4H-silicon carbide (P6₃mc), C_Si-S_C associate / HSE06 (remark: C_Si–S_C(+2) can rearrange into a lower defect; C_Si–S_C can rearrange into a lower defect) / E_b ((C_Si–S_C) (q = +2) from C_Si (q = 0) + S_C (q = +2), positive = bound): 0.82 eV
aluminum tin oxide AlSnO₂ (P1) / r²SCAN+rVV10 / net magnetization: 0.00 Bohr magnetons per atom
LaZrZn₂ intermetallic (P4/mmm) / r²SCAN / abs. cross section per particle volume (small sphere in water, 400–700 nm): 14 μm²/μm³ / abs. cross section per particle volume (small sphere in water, 700–1350 nm): 4.9 μm²/μm³
Fm-3m PrH2(111) on Pbcn Mo2C(101) / r²SCAN+rVV10 / W_sep: 2.64 J/m² / shortest interatomic distance across the interface: 1.86 Å / work function of PrH₂ minus that of Mo₂C: -1.62 eV
HfZr3Au4Al4 (Imm2) / r²SCAN / enthalpy of formation: -0.67 eV per atom
juangodoyite Na₂Cu(CO₃)₂ / r²SCAN+U / mean local plus induced spin moment per Cu atom: 1 μ_B
monazite-type strontium selenate, V_O defect, site 4e at 0.41 0.22 0.12, in equilibrium with the phases into which the crystal would decompose / r²SCAN with HSE06 band edges (remark: further charges may be stable) / defect formation energy E^f for a mid-gap Fermi level: 0.21 eV
Cl4 Cu1 Ga1 Te4 (P2₁/c) / r²SCAN+rVV10 / barycentre of the filled part of the Te 5s band referenced to the valence band edge E_v: -11.46 eV / electron occupation of the 5p subshell per tellurium atom: 4.0 / barycentre of the filled part of the Te 5p band referenced to the valence band edge E_v: -3.16 eV / electron occupation of the 3p subshell per chlorine atom: 5.4 / barycentre of the filled part of the Cl 3p band referenced to the valence band edge E_v: -3.70 eV
CoNi2AuN (P4/mmm) / r²SCAN / electron occupation of the 2p subshell per nitrogen atom: 4.3 / occupied N 2p band center relative to the Fermi level: -6.43 eV
PdAg2Zn3 (P4/mmm) / r²SCAN / interband contribution to ε_2 at 0.5 eV: 58 / interband contribution to ε_2 at 0.75 eV: 29 / interband contribution to ε_2 at 1 eV: 11 / interband contribution to ε_2 at 1.25 eV: 6.6 / interband contribution to ε_2 at 1.5 eV: 3.7 / interband contribution to ε_2 at 2 eV: 1.8
lanthanum iron germanide La₂Fe₃Ge₅ (C2/m) / r²SCAN / partial DOS of La 5d states at E_F per eV and La atom: 0.38 / partial DOS of La 4f states at E_F per eV and La atom: 0.085 / partial DOS of Fe 3d states at E_F per eV and Fe atom: 0.81 / partial DOS of Ge 4s states at E_F per eV and Ge atom: 0.039 / partial DOS of Ge 4p states at E_F per eV and Ge atom: 0.18
amorphous La60Hf40 oxide / r²SCAN+rVV10 (remark: a learned potential made the glass; this method failed its lab check; its conductivities tend to be low) / Allen-Feldman thermal conductivity at 100 K: 0.416 W/(m·K) / Allen-Feldman thermal conductivity at 150 K: 0.550 W/(m·K) / Allen-Feldman thermal conductivity at 200 K: 0.642 W/(m·K) / Allen-Feldman thermal conductivity at 250 K: 0.703 W/(m·K) / Allen-Feldman thermal conductivity at 400 K: 0.794 W/(m·K) / Allen-Feldman thermal conductivity at 500 K: 0.820 W/(m·K)
C₁₆H₁₂N₂S (P1̄) / HSE06 / calculated min. direct gap: 3.84 eV / calculated band gap in the presence of spin-orbit coupling: 3.82 eV
Co3Ge (Pm-3m) / HSE12s / volume: 12.7 A^3/atom
Na2ThF6 (P321) / r²SCAN / effective mass of electrons: 22.00 m_0
potassium plutonium titanium oxide KPuTiO₅ (C2/c) / r²SCAN / volume: 16.1 A^3/atom
luzonite-type InGa₃N₄, Gaᵢ defect / r²SCAN with HSE06 band edges (remark: further charges may be stable) / (2+/3+) charge transition level above the VBM: 1.99 eV / (2+/3+) charge transition level below the CBM: 0.15 eV / (+/2+) charge transition level above the VBM: 2.08 eV / (+/2+) charge transition level below the CBM: 0.06 eV / (0/+) charge transition level above the VBM: 2.13 eV / donor ionization energy (0/+): 0.02 eV
π-phase Mg₃FeAl₉Si₅ / r²SCAN / a-axis plasma energy: 3.1 eV / plasma frequency ω_p along c: 2.9 eV
C13H14FeO5 (P-1) / r²SCAN+rVV10 / electron occupation of the 3d subshell per iron atom: 6.8 / barycentre of the filled part of the Fe 3d band referenced to the valence band edge E_v: -1.60 eV / electron occupation of the 1s subshell per hydrogen atom: 0.7 / barycentre of the filled part of the H 1s band referenced to the valence band edge E_v: -5.02 eV / electron occupation of the 2p subshell per carbon atom: 2.7 / barycentre of the filled part of the C 2p band referenced to the valence band edge E_v: -4.80 eV
Ta₂Ga₃ intermetallic (C2/m) / r²SCAN / C44: 110 GPa / C55: 73.6 GPa / C66: 93.4 GPa / C15: 14.6 GPa / C25: -14.6 GPa / C35: -3.4 GPa
calcium nickel palladium germanide Ca₂NiPd₄Ge₃ (P4̄m2) / r²SCAN / volume: 18.1 A^3/atom
Co5Al6 (Immm) / MACE-MPA-0 (machine-learned potential) / enthalpy of formation: -0.55 eV per atom
sodium thallium copper chloride NaTlCuCl₆ (C2) / r²SCAN+rVV10 / shortest Cu–Cl distance: 2.31 Å / shortest Tl–Cl distance: 2.50 Å / shortest Na–Cl distance: 2.76 Å
alpha-tin monoxide, Ga_Sn-N_O associate / r²SCAN / E_b ((Ga_Sn–N_O) (q = -2) from Ga_Sn (q = -1) + N_O (q = -1), positive = bound): -0.31 eV